First-principles data

Task: estimate the r2SCAN+rVV10 with HSE06 band edges result for P-3m1 MgCl2(0001) grown on Pnma Ca2Sn(001).
Answer: VBO (MgCl2 − Ca2Sn) -6.86 eV and CBO (MgCl2 − Ca2Sn) -0.234 eV